Simulation summary

DFT-r2SCAN predicts that La₃Pd₁₃B₂ (P6/mmm, #191) has a colour CIELAB (L*) of 79, a colour CIELAB (a*) of -1, a colour CIELAB (b*) of 0.00 and a colour CIELAB (C*) of 1.
r2SCAN with HSE06 band edges gives N on S's site in BiGaIr2S6 (P21/m) (site 2e at 0.05 0.25 0.8) a transition level above valence band (0/-1) of 0.04 eV and a transition level below conduction band (0/-1) of 1.61 eV.